Calculations on InTeS [Cmcm] (at 1.5 GPa) with DFT-PBEsol yield a minimum optical phonon frequency ω$_{min}$ at the Γ point (imaginary modes negative) of -53.02 cm-1.
With r²SCAN+rVV10 shifted to the HSE06 gap, we obtain for C$_{15}$H$_{13}$Cl$_{2}$N$_{5}$Zn [No. 15] a refractive index at 589 nm in a direction 21° from the a axis of 1.63, a n (λ = 589 nm, E at 33° to c) of 2.10 and a real part of the refractive index for E ∥ b at 589 nm of 2.11.
Calculations on the O$_{11}$Sb$_{3}$Tl$_{3}$ (02-21) surface [No. 148] with DFT-r2SCAN (remark: perhaps lowered by a distortion) yield a surface energy per unit area of 1.05 J/m2.
With PET-OMAD-S (machine-learned potential), we obtain for CoIrNb [No. 194] (at 4 GPa) (remark: without LO-TO splitting) a highest-frequency Γ mode without LO–TO splitting of 261 cm-1.